Computed values

Within optB88-vdW, trigonal AuNiPdSn₂ (space group P3m1, no. 156) is found to have a ΔH_f of -0.2 eV per atom.

tetragonal Al₄Au₃Ca₂Zn (space group P4̄m2, no. 115) was studied in r²SCAN, where its ΔH_f equals -0.6 eV per atom.

orthorhombic O₄PTa (space group Amm2, no. 38) was studied in r²SCAN, where its ΔH_f equals -2.4 eV per atom.

monoclinic ordered In₀.₂₅Al₀.₇₅As₀.₇₅P₀.₂₅ (space group Pm, no. 6) was studied in r²SCAN+SOC (remark: doubtful: it includes the strain energy of another functional's geometry), where its ΔH_f equals -0.6 eV per atom.

Within HSE06, monoclinic FLuO₃Se (space group P2₁/m, no. 11) is found to have a ΔH_f of -2.5 eV per atom.

tetragonal KMgRbSb (space group P4/nmm, no. 129) was studied in r²SCAN, where its ΔH_f equals -0.5 eV per atom.

Within PET-OMAD-S (machine-learned potential), La2AgSi (space group Fm-3m) is found to have a ΔH_f of -0.5 eV per atom.

K7O2IBr2 (space group I4/mmm) was studied in r²SCAN+rVV10, where its ΔH_f equals -1.6 eV per atom.

A random solid solution of Ge₀.₉₇₆Zr₀.₀₂₄O₂ (space group P4₂/mnm, no. 136) was studied in r²SCAN, where its ΔH_f equals -1.9 eV per atom.

tetragonal Ca₄IrLa (space group I4/m, no. 87) was studied in r²SCAN, where its ΔH_f equals -0.3 eV per atom.

Within HSE06, orthorhombic Bi₂S₂Te (space group Immm, no. 71) is found to have a ΔH_f of -0.2 eV per atom.

Within PBEsol, cubic C₂GeN₄ (space group Pn3̄m, no. 224) (remark: doubtful: two programs disagree under PBEsol) is found to have a ΔH_f of 0.2 eV per atom.